Simulation summary

| crystal | symmetry | functional | result |
|---|---|---|---|
| CuInPoSe | I212121 | r2SCAN+rVV10 | 3d orbital population per Cu atom (occupied states) 9.8; DOS-weighted average of E − EF over occupied Cu 3d states -2.19 eV; 5s orbital population per In atom (occupied states) 1.2; DOS-weighted average of E − EF over occupied In 5s states -6.15 eV; 5p orbital population per In atom (occupied states) 1.6; 6p orbital population per Po atom (occupied states) 4.4 |
| sodium thallium lead bromide (NaTl2PbBr5) | Cmc21, orthorhombic | r2SCAN+rVV10 | 6s orbital population per Tl atom (occupied states) 2.0; VBM-referenced center of mass of the occupied Tl 6s partial DOS -3.47 eV; 6p orbital population per Tl atom (occupied states) 0.8; 6s orbital population per Pb atom (occupied states) 2.0; VBM-referenced center of mass of the occupied Pb 6s partial DOS -6.59 eV; 6p orbital population per Pb atom (occupied states) 1.4 |